First-principles data

We ran DFT-r2SCAN on tetragonal Ba₃V₂O₇ (space group #139) and found that its shear elastic modulus is 63 GPa and its tensile modulus is 163 GPa. We ran r2SCAN+rVV10 on trigonal SiB₂O₅ (space group #152) (ISPIN = 1) and found that its shear elastic modulus is 36.7 GPa and its tensile modulus is 84.3 GPa. We ran DFT-r2SCAN on tetragonal ordered Hg₀.₅Zn₀.₅Te (space group #122) and found that its shear elastic modulus is 19 GPa and its tensile modulus is 50 GPa. We ran DFT-r2SCAN on tetragonal IrIn₂Ga (space group #141) and found that its shear elastic modulus is 28.2 GPa, its tensile modulus is 74.9 GPa, its transverse contraction ratio is 0.33, its calculated density is 6.79 g/cm3, its bulk modulus B is 71.1 GPa and its universal anisotropy is 8.8. We ran DFT-r2SCAN on monoclinic BiCuO₂ (space group #12) and found that its shear elastic modulus is 16.2 GPa, its tensile modulus is 44.2 GPa, its transverse contraction ratio is 0.36, its calculated density is 7.35 g/cm3, its bulk modulus B is 50.3 GPa and its universal anisotropy is 5.4. We ran DFT-r2SCAN on hexagonal Ti₈C₃N (space group #186) and found that its shear elastic modulus is 87 GPa and its tensile modulus is 223 GPa. When cubic Ca₂Ir₂O₇ (space group #227) is calculated with DFT-r2SCAN, the shear elastic modulus is 89 GPa. We ran DFT-r2SCAN on tetragonal Mn₆FeCo (space group #123) and found that its shear elastic modulus is 79 GPa. We ran DFT-r2SCAN on rhombohedral Cu₃RhO₆ (space group #146) and found that its shear elastic modulus is 86.0 GPa, its tensile modulus is 227 GPa, its transverse contraction ratio is 0.32, its calculated density is 6.65 g/cm3, its bulk modulus B is 209 GPa and its universal anisotropy is 0.09. We ran DFT-r2SCAN on trigonal FeCo₃Al₂ (space group #164) and found that its shear elastic modulus is 118 GPa and its tensile modulus is 293 GPa. We ran DFT-r2SCAN on La5Nb2O12 (space group C2/m) and found that its shear elastic modulus is 55.8 GPa, its tensile modulus is 148 GPa, its transverse contraction ratio is 0.33, its calculated density is 5.99 g/cm3, its bulk modulus B is 141 GPa and its universal anisotropy is 0.16. When tetragonal Ti₃RhPt₂ (space group #123) is calculated with DFT-r2SCAN, the shear elastic modulus is 81.3 GPa, the tensile modulus is 216 GPa, the transverse contraction ratio is 0.33, the calculated density is 11.6 g/cm3, the bulk modulus B is 207 GPa and the universal anisotropy is 0.60.